Calculated properties

Q: What does r2SCAN+U give for the (100) surface of Ni2Sc2O7 in Fd-3m (ending in half a plane of Ni2Sc2 over O, from the bulk band edges)?
A: The E_vac − E_VBM is 7.23 eV.

Q: What does HSE12s give for the (110) facet of SnHfS3Se in Imm2 (15.6 Å thick layer)?
A: The E_vac − E_VBM is 6.68 eV.

Task: estimate the HSE12 result for the (100) facet of Fr2PoCl4Br2 in I4/mmm (7.7 Å thick layer).
Answer: E_vac − E_VBM 7.59 eV

Q: What does DFT-r2SCAN give for the (100) surface of YMoB4 in Pbam (ending in B (out of YMoB) over B, YMo (out of YMoB), B, B, B, B, YMoB, B, B, YMoB and B, from the bulk band edges)?
A: The E_vac − E_VBM is 4.46 eV.